Task: estimate the DFT (r2SCAN) result for FeNi [Pmmn, no. 59].
Answer: nearest-neighbour bond length d(Fe–Ni) 2.44 Å

Task: estimate the DFT (r2SCAN) result for EuSeO4 [Cmcm].
Answer: nearest-neighbour bond length d(Se–O) 1.65 Å and nearest-neighbour bond length d(Eu–O) 2.49 Å

Q: What does r2SCAN+rVV10 give for TlCuPuSe3 [Cmcm, no. 63]?
A: The nearest-neighbour bond length d(Cu–Se) is 2.41 Å, the nearest-neighbour bond length d(Pu–Se) is 2.81 Å and the nearest-neighbour bond length d(Tl–Se) is 3.31 Å.

Q: What does r2SCAN+rVV10 give for KGdNb6Cl18 [R3, no. 146]?
A: The nearest-neighbour bond length d(Nb–Cl) is 2.44 Å, the nearest-neighbour bond length d(Gd–Cl) is 2.65 Å and the nearest-neighbour bond length d(K–Cl) is 3.40 Å.

Q: What does r2SCAN+rVV10 give for TlHoSiS4 [P21/m]?
A: The nearest-neighbour bond length d(Si–S) is 2.10 Å, the nearest-neighbour bond length d(Ho–S) is 2.73 Å and the nearest-neighbour bond length d(Tl–S) is 3.13 Å.

Task: estimate the r2SCAN+rVV10 result for MnTa2NbS8 [Pmm2, no. 25].
Answer: nearest-neighbour bond length d(Mn–S) 2.36 Å, nearest-neighbour bond length d(Ta–S) 2.43 Å and nearest-neighbour bond length d(Nb–S) 2.46 Å

Q: What does r2SCAN+rVV10 give for Cs2Yb2BiP [P4mm, no. 99]?
A: The nearest-neighbour bond length d(Yb–P) is 2.87 Å, the nearest-neighbour bond length d(Yb–Bi) is 3.17 Å, the nearest-neighbour bond length d(Cs–Bi) is 3.79 Å and the nearest-neighbour bond length d(Cs–P) is 3.91 Å.

Q: What does DFT (r2SCAN) give for Na2MgCl4 [Pbam]?
A: The nearest-neighbour bond length d(Mg–Cl) is 2.47 Å and the nearest-neighbour bond length d(Na–Cl) is 2.78 Å.